Computed values

| formula | space group | method | remark | result |
|---|---|---|---|---|
| AlSn<sub>4</sub>Sb<sub>5</sub> | R3m | r2SCAN+rVV10 | - | unit cell volume (hexagonal axes, Z = 3) 1132 Å³; volume per atom 37.72 Å³ |
| Ca<sub>4</sub>As<sub>2</sub>BrI | R-3m | hybrid DFT (HSE06) | - | volume of the conventional unit cell (hexagonal axes, 24 atoms) 719.7 Å³ |
| SmMn<sub>6</sub>Sn<sub>4</sub>Ge<sub>2</sub> | P6/mmm | DFT (PBE) | - | cell volume (Z = 1) 218.0 Å³ |
| TiAl<sub>2</sub> | Cmmm | EAM (force field) | - | volume of the conventional unit cell 199.3 Å³; number of formula units Z 4 |
| Cd<sub>3</sub>ZnSSe<sub>3</sub> | Amm2 | DFT (PBEsol) | - | cell volume (16 atoms) 413.0 Å³ |
| PbSe3 | P21/m | r2SCAN+rVV10 | - | unit cell volume 237.0 Å³; number of formula units Z 2 |
| GeRuSe | Pmn2<sub>1</sub> | r2SCAN+rVV10 | - | unit cell volume 102.9 Å³; number of atoms in the cell 6 |
| Ru<sub>6</sub>CuIr<sub>2</sub>Co<sub>6</sub> | Cm | DFT (PBEsol) | not the ground state | unit cell volume (Z = 2) 366.7 Å³ |
| ScInHfS<sub>5</sub> | Cm | r2SCAN+rVV10 | - | volume of the unit cell (Z = 2) 359.7 Å³ |
| Nb2CN | Amm2 | SOGGA | - | cell volume V 276.1 Å³; number of formula units Z 6 |
| Zr3TiTa2Ge4 | Amm2 | PET-MAD-S 1.6 (machine-learned potential) | - | unit-cell volume 356.9 Å³; number of formula units Z 2 |
| NbCo | R-3m | hybrid DFT (HSE06) | - | unit cell volume (hexagonal axes) 91.83 Å³; number of formula units Z 3 |